* WNbSe2Te2 [P3m1]: rev-vdW-DF2 conventional cell volume (Z = 2) 283.4 Å³
* VTaS4 [P21212]: MACE-MPA-0 (machine-learned potential) conventional cell volume (Z = 2) 226.3 Å³